{"formula": "La3Pd6Al2", "sg": "Im-3m", "xc": "r2SCAN", "calculated bandgap energy [eV]": 0.0}
{"formula": "silver ruthenium fluoride (AgRuF₆)", "sg": "R3̄", "xc": "r²SCAN and HSE06", "strongest IR peak position [cm^-1]": 606, "integrated intensity of the strongest infrared absorption band [km/mol]": 1442, "IR intensity summed over all modes [km/mol]": 2443, "highest longitudinal-optic (LO) polar mode frequency [cm^-1]": 696}
{"formula": "Ca8MgAu2", "sg": "C2/m", "xc": "r2SCAN", "calculated bandgap energy [eV]": 0.0}
{"formula": "Ga₄AsP₃", "sg": "P4̄3m", "xc": "r2SCAN", "clamped-ion permittivity ε_∞ computed with the r2SCAN functional": 9.82}
{"formula": "Sr-Sn-Bi compound Sr₂Sn₂Bi", "sg": "P4/mbm", "xc": "r²SCAN+rVV10", "remark": "metallic, and in good metals electrons carry most of the heat", "bulk modulus divided by modulus of rigidity": 2.16, "speed of longitudinal sound waves [km/s]": 3.26, "transverse sound velocity [km/s]": 1.74, "Debye-averaged speed of sound [km/s]": 1.95, "Θ_D [K]": 181, "minimum lattice thermal conductivity κ_min [W/m-K]": 0.36}
{"formula": "Y-Mg-Ag compound Y₂MgAg₂", "sg": "P4/mbm", "xc": "r2SCAN", "bare intraband plasma frequency ħω_p [eV]": 4.01, "lowest of the three principal unscreened plasma energies [eV]": 3.90, "lowest plasmon energy ħω_pl [eV]": 11.31, "plasmonic quality factor −ε_1/ε_2 at 633 nm": 0.45, "α_s (opaque sample) [%]": 36, "fraction of daylight transmitted by a 10-nm-thick film [%]": 36}
{"formula": "Na₂PdP₂O₇", "sg": "C2/c", "xc": "r2SCAN", "elastic constant C46 [GPa]": 2.3}
{"formula": "cesium calcium iron iodide (Cs₂CaFeI₆)", "sg": "C2/m", "xc": "r²SCAN+U+rVV10", "conduction-band density-of-states effective mass [mₑ]": 12, "effective DOS N_c (T = 300 K) [cm^-3]": 9.9e+20, "spacing of the two lowest conduction bands in the spin channel of the CBM [eV]": 0.11, "valence-band hole effective mass [mₑ]": 1.5, "density-of-states mass m_d* for holes [mₑ]": 3.5, "300 K effective density of valence-band states N_V [cm^-3]": 1.6e+20}